* AgBi(SO4)2 [R-3]: DFT-r2SCAN electrons per atom (filled shells, S 3p) 1.2, band centre from the valence band top (filled shells, S 3p) -6.54 eV, electrons per atom (filled shells, O 2p) 4.9, band centre from the valence band top (filled shells, O 2p) -3.41 eV
* Ca2CoSbO6 [P21/c]: r2SCAN+U electrons per atom (filled shells, O 2p) 5.2, band centre from the valence band top (filled shells, O 2p) -2.13 eV
* PbUF₆ (lead uranium fluoride) [Fm3̄m, no. 225]: r2SCAN+U electrons per atom (filled shells, Pb 6s) 1.9, band centre from the valence band top (filled shells, Pb 6s) -6.39 eV, electrons per atom (filled shells, Pb 6p) 0.6, band centre from the valence band top (filled shells, Pb 6p) -5.79 eV, electrons per atom (filled shells, U 6d) 1.1, band centre from the valence band top (filled shells, U 6d) -5.50 eV
* Ba-Ir-Sn compound Ba₄IrSn [C2/c, no. 15]: DFT-r2SCAN electrons per atom (filled shells, Ba 5p) 6.0, band centre from the Fermi level (filled shells, Ba 5p) -14.24 eV, electrons per atom (filled shells, Ir 5d) 8.8, band centre from the Fermi level (filled shells, Ir 5d) -2.05 eV, electrons per atom (filled shells, Sn 5s) 1.7, band centre from the Fermi level (filled shells, Sn 5s) -6.58 eV
* Y-Zn-In compound Y₈Zn₂In [C2/m, no. 12]: DFT-r2SCAN electrons per atom (filled shells, Y 4d) 2.2, band centre from the Fermi level (filled shells, Y 4d) -1.17 eV, electrons per atom (filled shells, Zn 3d) 9.9, band centre from the Fermi level (filled shells, Zn 3d) -7.12 eV, electrons per atom (filled shells, In 5s) 1.2, band centre from the Fermi level (filled shells, In 5s) -5.61 eV
* Ag-Zn-Ga compound Ag₃Zn₃Ga [P1̄, no. 2]: DFT-r2SCAN electrons per atom (filled shells, Ga 4p) 2.9, band centre from the Fermi level (filled shells, Ga 4p) -3.67 eV
* Au2 Cs5 Po1 [I4/mcm, no. 140]: DFT-r2SCAN electrons per atom (filled shells, Cs 5p) 6.0, band centre from the Fermi level (filled shells, Cs 5p) -11.02 eV, electrons per atom (filled shells, Au 5d) 9.9, band centre from the Fermi level (filled shells, Au 5d) -4.41 eV, electrons per atom (filled shells, Po 6p) 5.3, band centre from the Fermi level (filled shells, Po 6p) -2.51 eV
* caesium hexafluoroantimonate [R3̄m, no. 166]: DFT-r2SCAN electrons per atom (filled shells, F 2p) 5.6, band centre from the valence band top (filled shells, F 2p) -1.26 eV
* V-W-Mo compound VW₂Mo [F4̄3m, no. 216]: DFT-r2SCAN electrons per atom (filled shells, V 3d) 3.9, band centre from the Fermi level (filled shells, V 3d) -1.79 eV, electrons per atom (filled shells, W 5d) 4.9, band centre from the Fermi level (filled shells, W 5d) -2.70 eV, electrons per atom (filled shells, Mo 4d) 5.3, band centre from the Fermi level (filled shells, Mo 4d) -2.60 eV
* HgUBr₃ (mercury uranium bromide) [R3̄, no. 148]: r2SCAN+rVV10 electrons per atom (filled shells, Hg 5d) 10, band centre from the valence band top (filled shells, Hg 5d) -6.49 eV, electrons per atom (filled shells, U 6d) 1.8, electrons per atom (filled shells, U 5f) 3.3, band centre from the valence band top (filled shells, U 5f) -0.16 eV, electrons per atom (filled shells, Br 4p) 5.3
* K₂CoPt₂O₆ (potassium cobalt platinum oxide) [C2/m, no. 12]: r2SCAN+U electrons per atom (filled shells, K 3p) 5.9, band centre from the valence band top (filled shells, K 3p) -13.13 eV, electrons per atom (filled shells, Co 3d) 7.2, band centre from the valence band top (filled shells, Co 3d) -2.37 eV, electrons per atom (filled shells, Pt 5d) 7.7, band centre from the valence band top (filled shells, Pt 5d) -3.54 eV
* CsLiPaTe₄ (cesium lithium protactinium telluride) [P2₁/m, no. 11]: r2SCAN+rVV10 electrons per atom (filled shells, Cs 5p) 6.0, band centre from the Fermi level (filled shells, Cs 5p) -9.13 eV, electrons per atom (filled shells, Pa 6d) 2.9, electrons per atom (filled shells, Pa 5f) 1.8, band centre from the Fermi level (filled shells, Pa 5f) -1.59 eV, electrons per atom (filled shells, Te 5s) 1.7
* I3 La5 Si5 [C2/m, no. 12]: r2SCAN+rVV10 electrons per atom (filled shells, La 5d) 2.2, band centre from the Fermi level (filled shells, La 5d) -2.70 eV, electrons per atom (filled shells, La 4f) 0.2, band centre from the Fermi level (filled shells, La 4f) -2.09 eV, electrons per atom (filled shells, Si 3p) 2.8, band centre from the Fermi level (filled shells, Si 3p) -2.90 eV
* KSrPmCl6 [P-31c]: r2SCAN+rVV10 electrons per atom (filled shells, K 3p) 6.0, band centre from the valence band top (filled shells, K 3p) -10.82 eV, electrons per atom (filled shells, Pm 5d) 1.6, electrons per atom (filled shells, Cl 3p) 5.6, band centre from the valence band top (filled shells, Cl 3p) -0.92 eV
* Ti4Zn2In3 [C2/m]: DFT-r2SCAN electrons per atom (filled shells, In 5p) 2.7, band centre from the Fermi level (filled shells, In 5p) -3.15 eV
* Pd₈AlTe₂ (palladium aluminum telluride) [C2/m, no. 12]: DFT-r2SCAN electrons per atom (filled shells, Pd 4d) 9.3, band centre from the Fermi level (filled shells, Pd 4d) -2.87 eV, electrons per atom (filled shells, Al 3p) 2.0, band centre from the Fermi level (filled shells, Al 3p) -3.63 eV, electrons per atom (filled shells, Te 5s) 1.7, band centre from the Fermi level (filled shells, Te 5s) -12.76 eV